DFT results

Calculations on alpha-Sn with DFT (PBE) yield a unit cell volume (8 atoms) of 294.8 Å³.
Calculations on AgCuPt2 (R-3m) with DFT (r2SCAN) yield a cell volume (hexagonal axes) of 178.0 Å³, a number of formula units Z of 3 and a volume per atom of 14.83 Å³.
With DFT (PBEsol), we obtain for Rb3ClBr2 (P-3m1) a cell volume of 230.1 Å³, a number of atoms in the cell of 6 and a volume per atom of 38.35 Å³.
With r2SCAN+rVV10, we obtain for Hf2PbN3 (P-3m1) a cell volume of 86.40 Å³ and a number of atoms in the cell of 6.
Calculations on Hg3ZnTe4 (R3m) with DFT (r2SCAN) yield a unit cell volume (hexagonal axes) of 809.5 Å³ and a number of atoms in the cell of 24.
With PET-MAD-S 1.6 (machine-learned potential), we obtain for ZrNbC2 (R-3m) a cell volume V (hexagonal axes) of 144.5 Å³ and a number of atoms in the cell of 12.
Calculations on Sn3PbTeSe3 (Amm2) with DFT (r2SCAN) yield a unit cell volume of 474.7 Å³ and a number of formula units Z of 2.
Calculations on WMo3Ti2C3 (P3m1) with DFT (r2SCAN) yield a cell volume V of 112.5 Å³ and a number of atoms in the cell of 9.
Calculations on Mn3Mg2O8 (P6_3mc) with r2SCAN+U yield a unit cell volume of 264.9 Å³ and a number of formula units Z of 2.
With DFT (r2SCAN), we obtain for Ga4Ni3Sr3 (R3m) a unit cell volume (hexagonal axes, 30 atoms) of 638.7 Å³ and a volume per atom of 21.29 Å³.
Calculations on CrFeO3 (R-3) with DFT (PBE) yield a unit cell volume (hexagonal axes, 30 atoms) of 300.3 Å³.
Calculations on U3ThB8 (P6/mmm) with DFT (r2SCAN) yield a unit cell volume of 140.5 Å³ and a number of atoms in the cell of 12.
With DFT (r2SCAN), we obtain for CdNaSb (P6_3/mmc) a unit cell volume (Z = 2) of 170.9 Å³.
With PET-OMAD-S+D3(BJ) (machine-learned potential), we obtain for BeTe (F-43m) a volume of the unit cell of 170.4 Å³, a number of formula units Z of 4 and a volume per atom of 21.30 Å³.
Calculations on τ-AlMn (P4/mmm) with DFT (PBE) yield a conventional cell volume (Z = 1) of 26.42 Å³.
Calculations on NbInO3 (P4mm) with MACE-MPA-0 (machine-learned potential) (remark: doubtful: it relaxed to a cell whose proportions differ from the given one's by over 8%) yield a volume of the unit cell of 80.52 Å³ and a number of atoms in the cell of 5.
Calculations on rock-salt TiN with RPBE yield a cell volume V of 78.38 Å³ and a number of formula units Z of 4.
With DFT (PBEsol), we obtain for HfTiCSb (P-6m2) a unit cell volume of 125.9 Å³ and a number of atoms in the cell of 8.
With PET-OMAD-S (machine-learned potential), we obtain for PbGe11 (P3m1) a cell volume V (Z = 1) of 290.1 Å³ and a volume per atom of 24.18 Å³.
Calculations on Fe6CoAl (R3m) with DFT (r2SCAN) yield a volume of the unit cell (hexagonal axes, 24 atoms) of 282.0 Å³.
Calculations on Rb2O8IBr (I-4m2) with PET-OMAD-S (machine-learned potential) yield a unit cell volume (24 atoms) of 468.8 Å³.
With DFT (r2SCAN), we obtain for PuCs3F7 (Cm) a cell volume V (Z = 2) of 535.0 Å³.
With hybrid DFT (HSE06), we obtain for AuSr2AsO6 (C2/m) a unit-cell volume of 263.3 Å³ and a number of atoms in the cell of 20.
Calculations on Li2AgPSe4 (I-42m) with DFT (PBEsol) yield a unit cell volume (Z = 2) of 361.1 Å³.
Calculations on Mo3LaSr3O12 (P-1) with r2SCAN+U yield a unit-cell volume (Z = 2) of 494.0 Å³ and a volume per atom of 13.00 Å³.
Calculations on Sc4SSe5 (C2/m) with DFT (r2SCAN) yield a unit cell volume (20 atoms) of 476.0 Å³.
With SevenNet-l3i5+D3(BJ) (machine-learned potential), we obtain for GaInN2 (P-4m2) a unit cell volume (4 atoms) of 54.17 Å³ and a volume per atom of 13.54 Å³.
Calculations on ZrHfGe2O8 (I-4) with revPBE yield a unit cell volume (24 atoms) of 262.1 Å³.
With r2SCAN+rVV10, we obtain for As2Te2S (R-3m) a cell volume V (hexagonal axes) of 384.4 Å³, a number of formula units Z of 3 and a volume per atom of 25.63 Å³.
With DFT (PBE), we obtain for heazlewoodite-type Ni3Se2 a cell volume V (hexagonal axes, 15 atoms) of 229.3 Å³.
Calculations on CaSr3O4 (Pm-3m) with DFT (r2SCAN) yield a cell volume V (8 atoms) of 131.3 Å³ and a volume per atom of 16.41 Å³.
Calculations on Al2B3N4P (Cm) with DFT (PBEsol) yield a cell volume of 174.8 Å³ and a number of atoms in the cell of 20.